Calculated properties

| Crystal | Space group | Theory | Electron m* (∥ b) [m₀] | Conduction-band effective mass along c [m₀] | Electron effective mass along a [m₀] |
|---|---|---|---|---|---|
| orthorhombic K₃TlF₄ | Amm2 | r2SCAN | 0.73 | 0.76 | 0.76 |